DFT results

r2SCAN meta-GGA predicts that Sr5Pb3F in I4/mcm has a ρλ figure of merit along the worst transport axis of 116 ×10⁻¹⁶ Ω m² and a spin polarization of the current of -43 %. r2SCAN meta-GGA predicts that Zr3Ni6Al2 in Im-3m has a formation energy from the elements of -0.57 eV atom⁻¹. r2SCAN+rVV10 gives TaNb2Se6 in C2/m a plasma energy of 2.48 eV, a square root of the mean-square Fermi velocity of 3.52 ×10⁵ m/s, a ρ_0λ product of 30.9 ×10⁻¹⁶ Ω m², a plasma frequency along the direction where it is lowest of 1.34 eV, a maximum plasma energy ħω_p of 3.63 eV and a resistivity–mean free path product along the best axis of 16.2 ×10⁻¹⁶ Ω m². r2SCAN meta-GGA gives dimolybdenum nitride (Mo2N) in R-3m (at 8 GPa) (remark: without LO-TO splitting) a maximum zone-center phonon frequency (no LO-TO splitting) of 651 1/cm. r2SCAN meta-GGA predicts that YVGe3 in P63/mmc has a percentage of solar radiation absorbed by an opaque slab of 46 %, a daylight transmittance of a 10 nm film of 14 %, a width of the hyperbolic region of 0.00 eV and a ⟨ε_2^inter⟩ (800–2500 nm) of 20. optB86b-vdW predicts that Ca2PdZn7 in P-4m2 (remark: doubtful) has a DOS near E_F (about ±0.4 eV) of 0.405 states/eV per atom. r2SCAN + spin-orbit coupling predicts that negative charge carriers (e⁻) in Sr2InGaS5 in Cmc21 has a thermopower at 600 K for a doping level of 1e+18 cm⁻³ of -546 uV/K, a thermopower at 600 K for a doping level of 1e+19 cm⁻³ of -350 uV/K, a thermopower at 600 K for a doping level of 1e+20 cm⁻³ of -172 uV/K and a thermopower at 600 K for a doping level of 1e+21 cm⁻³ of -61 uV/K. HSE06+BSE gives gallium(III) oxide (Ga2O3) in R3m a BSE refractive index at 589 nm of 2.022. When Ga2O3 (β, C2/m) is measured, the refractive index is 1.95 (at 800 nm, approximate, anisotropy very small). r2SCAN+rVV10 gives Ba2YGaS5 in P-1 a B/G of 1.71, a v_l of 4.27 km s⁻¹, a v_t of 2.45 km s⁻¹, an average elastic wave velocity v_m of 2.72 km s⁻¹, a Debye temperature T_D of 273 K and a minimum lattice contribution to the thermal conductivity of 0.58 W/mK. r2SCAN meta-GGA predicts that Sc2AuSi2 in P4/mbm has a R at λ = 450 nm of 46 %, a R at λ = 550 nm of 46 %, a R at λ = 633 nm of 49 % and a R at λ = 650 nm of 49 %. r2SCAN+U and PBEsol+U predicts that SrLa3Ni2O8 in Amm2 has a frequency of the most intense IR-active phonon of 253 1/cm, an integrated intensity of the strongest infrared absorption band of 3826 km/mol, a total infrared intensity of 11071 km/mol and a largest ω_LO among the polar modes of 692 1/cm. r2SCAN meta-GGA predicts that Ca2Zn12Ga5 in R-3m has a R at λ = 450 nm of 76 %, a R at λ = 550 nm of 74 %, a R at λ = 633 nm of 74 % and a R at λ = 650 nm of 73 %. r2SCAN + spin-orbit coupling predicts that LaCoPdGe2 in I-4m2 has a cobalt orbital moment m_orb for S ∥ c of 0.075 μB and a μ_orb of Co (spins ∥ [1 −1 0]) of 0.078 μB. r2SCAN meta-GGA gives NaCl-type terbium mononitride(210) (TbN-terminated, with TbN beneath, from the bulk band edges) (remark: 4f levels left out) a surface IP of 3.33 eV. r2SCAN + spin-orbit coupling predicts that La3SbN2 in Pmmn (remark: The undoped crystal's own electrons and holes change the coefficient by 10 μV/K or more up to 10¹⁸ per cm³ at 300 K, up to 10¹⁹ at 600 K and up to 10²⁰ at 900 K, and the second set's often at heavier doping and lower temperature too. Those values hang on the gap, and on giving electrons and holes the same relaxation time. r2SCAN usually makes a gap too narrow. HSE06 gives these bands a gap of 0.25 eV) has a thermoelectric power of the undoped crystal parallel to the a axis at room temperature of -1 uV/K, a thermoelectric power of the undoped crystal parallel to the a axis at 600 K of 58 uV/K, a thermoelectric power of the undoped crystal parallel to the a axis at 900 K of 72 uV/K, an intrinsic S_bb(300 K) of -104 uV/K, an intrinsic S_bb(600 K) of -109 uV/K and an intrinsic S_bb(900 K) of -95 uV/K. PET-OMAD-S (machine-learned potential) gives Cs4ZnCdSb2H2 in Pm (+1% uniaxial strain along [001]) a volume per atom of 36.0 Å3/atom. r2SCAN meta-GGA gives europium iron arsenide (EuFe2As2) in I4/mmm a square root of the per-axis mean-square displacement (MSD) of Eu at 0 K of 0.041 angstrom, a square root of the per-axis mean-square displacement (MSD) of Fe at 0 K of 0.045 angstrom and a square root of the per-axis mean-square displacement (MSD) of As at 0 K of 0.043 angstrom. r2SCAN+U predicts that Rb3ZnMn2F9 in P-3m1 has a net magnetization of 0.00 μB/atom. r2SCAN+U predicts that TiV3O8 in P1 has a formation energy from the elements of -2.65 eV atom⁻¹. r2SCAN meta-GGA predicts that BaNiZnCl6 in P312 has a max. atomic spin moment m_s of 1.624 μB. HSE06 hybrid DFT gives Sr2CdPBi in Cmc21 (on the lattice of Ca2CdPBi) a theoretical energy band gap of 0.75 eV. r2SCAN+rVV10 gives Ni23Ge6Te4 in Amm2 a ρ_calc of 8.94 g/cm3, a formation energy ΔE_cp relative to the most competing phases of 14 meV per atom, an E_coh of 4.70 eV atom⁻¹ and a total DOS at the Fermi energy of 0.32 per eV per atom. r2SCAN+rVV10 gives Y3Pd in Pnma a modulus of rigidity of 19 GPa and an elastic modulus (E) of 51 GPa. HSE06 hybrid DFT gives the oxygen self-interstitial (O_i) in fresnoite (Ba2TiSi2O8) a transition level (+2/0) above E_v of 1.58 eV, a transition level (+2/0) below E_c of 4.27 eV, a transition level (0/-2) above E_v of 3.45 eV and a transition level (0/-2) below E_c of 2.40 eV.